First-principles data

Crystal & Symmetry & Theory & Remark & Result \\
\hline
ZrS2 & P63mc & rev-vdW-DF2 & - & conventional cell volume 136.3 Å³; number of atoms in the cell 6; volume per atom 22.71 Å³ \\
LaCo$_2$Si & R$\bar{3}$m & GGA-PBE & - & conventional cell volume (hexagonal axes) 210.5 Å³; number of atoms in the cell 12 \\
Gd$_3$InO & Pm$\bar{3}$m & r²SCAN & - & conventional cell volume (5 atoms) 113.9 Å³ \\
Ag$_4$Al$_3$ & R$\bar{3}$m & PET-OMat-S (machine-learned potential) & - & conventional cell volume (hexagonal axes, 21 atoms) 360.6 Å³ \\
Sr$_2$Bi$_2$S$_5$ & P$\bar{3}$m1 & r²SCAN+rVV10 & - & conventional cell volume (9 atoms) 239.8 Å³ \\
LaYAg$_3$Zn & Cm & r²SCAN & - & conventional cell volume (12 atoms) 270.3 Å³ \\
Na$_4$Er$_3$BiS$_8$ & R$\bar{3}$m & r²SCAN & - & conventional cell volume (hexagonal axes) 1084 Å³; number of atoms in the cell 48 \\
ZnAl3O5 & P3 & r²SCAN & - & conventional cell volume (Z = 8) 661.0 Å³ \\
NiRh$_7$Pd$_2$ & C2 & HSEsol & doubtful & conventional cell volume 274.7 Å³; number of atoms in the cell 20; volume per atom 13.73 Å³ \\
Na$_2$UO$_4$ & Pbam & r²SCAN & - & conventional cell volume 193.5 Å³; number of atoms in the cell 14 \\
TmAuSn & F-43m & r²SCAN & - & conventional cell volume 290.0 Å³; number of formula units Z 4 \\
PdCu2Al & F-43m & PET-OMat-S (machine-learned potential) & - & conventional cell volume (Z = 4) 212.7 Å³; volume per atom 13.30 Å³ \\